First-principles data

Task: estimate the isotropic Eliashberg theory in r²SCAN result for CaNiCuP$_{2}$ (I$\bar{4}$m2).
Answer: T$_{c}$ (iso. Eliashberg, r2SCAN) 0.0 K

Q: What does isotropic Eliashberg theory in r²SCAN give for Ni$_{5}$Cu$_{2}$Be$_{5}$Zn$_{2}$ (P4/mmm)?
A: The T$_{c}$ (iso. Eliashberg, r2SCAN) is 0.0 K.

Q: What does isotropic Eliashberg theory in r²SCAN give for LaOsGe3 (I4mm)?
A: The T$_{c}$ (iso. Eliashberg, r2SCAN) is 0.2 K.